DFT results

crystal	space group	functional	remark	result
cubic Ir7Al6Si8	Im-3m	r2SCAN meta-GGA	-	total spin moment 0.00 μB/formula unit
3R-AgScO2	-	HSE06+D3	-	total magnetic moment per formula unit 0.00 μB
monoclinic Ca2GaSnN3	P21/m	HSE06 hybrid DFT	-	magnetic moment 0.00 μB per formula unit
Mn2CoS5O	Cm	HSE06 hybrid DFT	another spin order may be lower	magnetic moment 5.22 μB/formula unit
orthorhombic TaCoB2	Pnma	DFT (PBE)	-	magnetic moment per formula unit 0.00 μB
orthorhombic MnO(OH) (manganese oxyhydroxide)	P212121	r2SCAN+U	-	magnetic moment 4.0 μB/formula unit
trigonal Hf3NbFe8	P3m1	SCAN	-	magnetic moment 14.73 μB/formula unit
trigonal PdNi6Co3Sn2	P-3m1	rMS-RPBEl	another spin order may be lower	total magnetic moment 6.81 μB per formula unit
tetragonal CoPt2Ni	P4/mmm	HSE06 hybrid DFT	doubtful: the run may have ended in a false, metastable or unconverged electronic or spin state	magnetic moment 4.36 μB/formula unit
tetragonal Pb3TiO5	P4mm	r2SCAN meta-GGA	-	net moment 0.00 μB/formula unit
monoclinic MgGaAlH8	P2	r2SCAN+rVV10	-	magnetic moment per formula unit 0.00 μB
ScAlN2	Pna21	r2SCAN meta-GGA	-	magnetic moment per formula unit 0.00 μB
monoclinic Ba4Mn3Hf(PO4)8	C2/m	r2SCAN+U	the magnetic order is undecided	net moment 3.00 μB per formula unit
tetragonal MgMnPd4Au2N2	I4/mmm	r2SCAN meta-GGA	not the ground state	total spin moment 3.65 μB per formula unit
monoclinic Gd7LuNb8O32	C2	r2SCAN meta-GGA	the magnetic order is undecided	magnetic moment 7.00 μB/formula unit
Rh3Sn	Pm-3m	DFT (PBE)	-	magnetic moment per formula unit 0.00 μB
LuTaGe	I4/mmm	r2SCAN meta-GGA	-	total magnetic moment per formula unit 0.38 μB
Th2CTe2	R-3m	HSE06+D3	-	net moment per formula unit 0.00 μB
monoclinic TlY2F7	P21/m	DFT (PBE)	-	total spin moment per formula unit 0.00 μB
tetragonal SrBaRhO4	I4mm	DFT (PBE)	doubtful	total magnetic moment 0.00 μB per formula unit
tetragonal CuAl2Sn2P5	I4/mmm	r2SCAN+rVV10	-	net magnetic moment 0.00 μB per formula unit
rhombohedral TaAl15Sb12As4	R3m	r2SCAN+rVV10	-	magnetic moment per formula unit 0.00 μB
cubic BaLaFe2O6	Fm-3m	r2SCAN+U	-	net magnetic moment per formula unit 0.00 μB
Fe2Ir2Co2GaSi	P-4m2	DFT-LDA	another spin order may be lower	total spin moment per formula unit 7.69 μB
Li3Eu3Te2O12 garnet	-	r2SCAN meta-GGA	the magnetic order is undecided	total spin moment 18.0 μB/formula unit
RbNa5O3	I-4m2	r2SCAN meta-GGA	-	magnetic moment per formula unit 0.00 μB
trigonal KOs2O6	P-31m	r2SCAN meta-GGA	-	total spin moment per formula unit 0.60 μB
tetragonal CaPt2Al2	I4/mmm	DFT (PBEsol)	-	net magnetic moment per formula unit 0.00 μB
tetragonal Co6SnO8	I4/mmm	r2SCAN meta-GGA	-	magnetic moment 0.00 μB/formula unit
Ag2CoMnO4	I-4m2	PW91	another spin order may be lower	magnetic moment per formula unit 6.50 μB
tetragonal V4FeNi	P4/mmm	DFT (PBEsol)	another spin order may be lower	net magnetic moment per formula unit 1.13 μB
rhombohedral Ti9In4C6	R-3m	r2SCAN meta-GGA	-	magnetic moment per formula unit 0.00 μB